## tetragonal BST50 [I4mm]
GGA-PBE results
unit-cell volume: 257.0 Å³
number of atoms in the cell: 20
volume per atom: 12.85 Å³

## tetragonal HfSc2MgO [P4/mmm]
MACE-MPA-0 (machine-learned potential) results
unit-cell volume (Z = 1): 91.81 Å³
volume per atom: 18.36 Å³

## orthorhombic cesium peroxide [Immm]
MACE-MPA-0 (machine-learned potential) results
unit-cell volume: 227.2 Å³
number of atoms in the cell: 8

## orthorhombic SnAlMn [Pnma]
HSE results
unit-cell volume: 181.1 Å³
number of formula units Z: 4
volume per atom: 15.09 Å³

## tetragonal Mo8Ti [I4/mmm]
r²SCAN results
unit-cell volume (18 atoms): 281.3 Å³
volume per atom: 15.63 Å³

## Cu3Au-type Pt3V
r2SCAN+rVV10 results
unit-cell volume (4 atoms): 58.97 Å³

## orthorhombic Ga9Ni2Sc3 [Immm]
r²SCAN results
unit-cell volume: 446.6 Å³
number of formula units Z: 2

## orthorhombic Al8CuNiIr2 [C222]
GGA-PBEsol results
unit-cell volume (24 atoms): 358.6 Å³